Calculated properties

formula	space group	theory	remark	result
Al2Ir	Pmmm	DFT (LDA)	-	volume of the unit cell 82.61 Å³; number of atoms in the cell 6
K3Mn2O8	C2/m	r2SCAN+U	-	cell volume 400.4 Å³; number of atoms in the cell 26; volume per atom 15.40 Å³
Mn<sub>2</sub>Co<sub>4</sub>GaGe	R-3m, No. 166	DFT-r2SCAN	-	unit cell volume (hexagonal axes, 24 atoms) 274.8 Å³
Rb<sub>4</sub>KI<sub>5</sub>	I4/mmm, No. 139	DFT-PBEsol	-	unit cell volume 949.6 Å³; number of formula units Z 2
β-Y<sub>2</sub>Si<sub>2</sub>O<sub>7</sub>	C2/m, No. 12	DFT-PBE	-	cell volume 293.3 Å³; number of atoms in the cell 22
Ti<sub>7</sub>Ta<sub>4</sub>N<sub>12</sub>	C2/m, No. 12	DFT-r2SCAN	-	unit cell volume 466.9 Å³; number of formula units Z 2; volume per atom 10.15 Å³
Y3GaO	Pnma	DFT-r2SCAN	-	volume of the conventional unit cell (20 atoms) 425.0 Å³; volume per atom 21.25 Å³
ZrSn<sub>3</sub>O<sub>8</sub>	Pmmm, No. 47	DFT-r2SCAN	-	volume of the conventional unit cell 148.3 Å³; number of atoms in the cell 12
Nb3Te2	I4/mmm	vdW-DF-cx	-	unit cell volume 219.4 Å³; number of formula units Z 2
Zr<sub>4</sub>AlN<sub>3</sub>	Pm-3m, No. 221	DFT (LDA)	-	unit-cell volume 107.3 Å³; number of formula units Z 1; volume per atom 13.41 Å³
GaZrS2	R-3m	r2SCAN+rVV10	-	unit-cell volume (hexagonal axes, 12 atoms) 240.6 Å³
IrNi<sub>6</sub>Ag<sub>5</sub>	Immm, No. 71	DFT-r2SCAN	doubtful	volume of the unit cell 327.4 Å³; number of formula units Z 2
ZrV2Al2	P4/mbm	DFT-HSE06	-	cell volume V (10 atoms) 159.4 Å³
Ti12Cu3Ni	I4/mmm	PET-OMat-S (machine-learned potential)	-	unit-cell volume (32 atoms) 501.5 Å³; volume per atom 15.67 Å³
CaAg<sub>2</sub>Ge<sub>2</sub>	I4/mmm, No. 139	SevenNet-l3i5 (machine-learned potential)	-	unit cell volume (Z = 2) 209.9 Å³; volume per atom 20.99 Å³
stannite Ag<sub>2</sub>CdSnS<sub>4</sub>	-	r2SCAN+SOC	-	unit cell volume (16 atoms) 392.9 Å³